Calculated properties

r²SCAN with HSE06 band edges predicts that the H_{i} defect in AuOF [R-3] has a number of unpaired electrons in the +1 charge state of 0.00 and a number of unpaired electrons in the 0 charge state of 1.
r²SCAN+U predicts that Na2Ni2MnO6 [C2/m] has a maximum integrated spin magnetization within an atomic sphere of 2.61 μ_B.
r²SCAN predicts that CaRuAsF [P4/nmm] has an intrinsic resistivity at 300 K of 29.0 uOhm cm.
r²SCAN shifted to the HSE06 gap gives Ba2NpO2N2 [I4/mmm] an ordinary-ray index of refraction at a wavelength of 589 nm of 2.81 and a refractive index along the c axis at 589 nm of 2.47.
r²SCAN gives Ca3ZrSi2O9 [P2_1/c] a specific heat capacity at constant volume cV (T = 298 K) of 0.652 kJ/(kg K).
r²SCAN+rVV10 gives Sr8SbP4 [C2/m] an electric field gradient Vzz at Sb of -18.6 ×10²¹ V/m², a ηQ(Sb) of 0.21, a magnitude of CQ(Sb) of 244 MHz and a Sb NQR frequency ν_NQR (highest line) of 72.6 MHz.
r²SCAN predicts that Na2CdZn2O4 [C2/m] has a conduction-band density-of-states effective mass of 0.33 m0, an effective density of states for electrons at room temperature of 4.8e+18 cm⁻³, an energy distance from the lowest conduction band to the next of 3.56 eV, a valence-band hole effective mass of 2.2 m0, a hole DOS mass mdh of 5.0 m0 and an effective valence band density of states (300 K) of 2.8e+20 cm⁻³.
r²SCAN gives KNaNdNbO5 [P4/nmm] (300 K) a κL,a of 3.2 W/(m K), a κL along b of 3.2 W/(m K) and a c-axis phonon thermal conductivity kph of 2.1 W/(m K).